{"compound": "AuY₄PTe₂", "space_group": "#10", "method": "r2SCAN+rVV10", "mean Bader basin volume (Y) [Å³]": 16.2, "mean Bader basin volume (Au) [Å³]": 36.4, "mean Bader basin volume (P) [Å³]": 32.1, "mean Bader basin volume (Te) [Å³]": 39.9}
{"compound": "BiHg4S2Cl5", "space_group": "P21", "method": "r2SCAN+rVV10", "electron density of states mass [m_e]": 0.62, "effective density of conduction states at 300 K [per cm³]": 1.2e+19, "distance to the next conduction band [eV]": 0.22, "hole mass [m_e]": 1.9, "hole density of states mass [m_e]": 2.8, "effective density of valence states at 300 K [per cm³]": 1.2e+20}
{"compound": "Mg₂Ge₃O₈", "space_group": "#12", "system": "antisite germanium on the magnesium sublattice", "method": "HSE06", "remark": "further charges may be stable", "transition level above valence band (+2/0) [eV]": 3.57, "transition level below conduction band (+2/0) [eV]": 1.75}
{"compound": "cubic BAs (110) on tetragonal PbClF (001), lattice match 2", "method": "r2SCAN+rVV10", "work of separation [J/m²]": 0.208, "shortest distance across [Å]": 3.33, "interface dipole [eV]": -0.0494}